[r2SCAN+U] BaF₄Fe (space group Cmc2₁): isochoric molar heat capacity at 50 K = 35.4 J/(mol K), isochoric molar heat capacity at 100 K = 78.6 J/(mol K), isochoric molar heat capacity at 200 K = 120.0 J/(mol K), isochoric molar heat capacity at 298 K = 134.4 J/(mol K), isochoric molar heat capacity at 600 K = 145.2 J/(mol K), isochoric molar heat capacity at 1000 K = 148.2 J/(mol K)
[PBEsol+DMFT] MgNi2Sb (space group Fm-3m): Sommerfeld coefficient γ = 4.464 mJ/(mol K²)
[PBEsol+DMFT] CrIr₂Rh (space group I4/mmm): Sommerfeld coefficient γ = 17.320 mJ/(mol K²)
[PBEsol+DMFT] GaIr₃V₂ (space group P4/mmm): Sommerfeld coefficient γ = 13.836 mJ/(mol K²)
[PBEsol+DMFT] Cu₃Ni (space group Pm3̄m): Sommerfeld coefficient γ = 5.796 mJ/(mol K²)
[DFT-r2SCAN] Cu₂HfZn (space group Fm3̄m): energy above the convex hull = 0.0 meV per atom, atomization energy per atom = 4.12 eV atom⁻¹, total density of states (TDOS) at EF = 0.31 per eV per atom, band value of the electronic specific heat coefficient = 2.96 mJ/(mol K²), density = 10.76 g/cm3, formation enthalpy with spin-orbit coupling = -0.214 eV atom⁻¹
[DFT-r2SCAN] AuPt₂ (space group P3̄m1): lowest zone-centre optic mode frequency (negative when imaginary) = 54.92 cm^-1, average linear thermal expansion coefficient at 300 K = 11.15 ppm/K, linear thermal expansivity normal to the c-axis at 300 K = 8.075 ppm/K, αc at 300 K = 17.31 ppm/K, Grüneisen constant γ at 300 K = 2.935, Cp at 300 K = 77.40 J/(mol K)
[DFT-r2SCAN] CMgNiRh₂ (space group P4/mmm): energy above the convex hull = 0.0 meV per atom, atomization energy per atom = 5.23 eV atom⁻¹, total density of states (TDOS) at EF = 0.13 per eV per atom, band value of the electronic specific heat coefficient = 1.50 mJ/(mol K²), density = 8.11 g/cm3
[DFT-r2SCAN] AgRh(PO4)2 (space group P-1): vibrational contribution to the entropy at 50 K = 16 J/(mol K), vibrational contribution to the entropy at 100 K = 52 J/(mol K), vibrational contribution to the entropy at 200 K = 132 J/(mol K), vibrational contribution to the entropy at 298 K = 203 J/(mol K), vibrational contribution to the entropy at 600 K = 367 J/(mol K), vibrational contribution to the entropy at 1000 K = 508 J/(mol K)
[PBEsol+DMFT] BaO₅RuSr₂ (space group Imm2): Sommerfeld coefficient γ = 51.111 mJ/(mol K²)
[PBEsol+DMFT] C₂Mn₂Y (space group I4/mmm), on the lattice of YMn2B2: Sommerfeld coefficient γ = 18.830 mJ/(mol K²)
[r2SCAN+rVV10] CuFSe (space group C2/m): vibrational contribution to the entropy at 50 K = 11.7 J/(mol K), vibrational contribution to the entropy at 100 K = 34.2 J/(mol K), vibrational contribution to the entropy at 200 K = 72.3 J/(mol K), vibrational contribution to the entropy at 298 K = 99.0 J/(mol K), vibrational contribution to the entropy at 600 K = 149.4 J/(mol K), vibrational contribution to the entropy at 1000 K = 187.2 J/(mol K)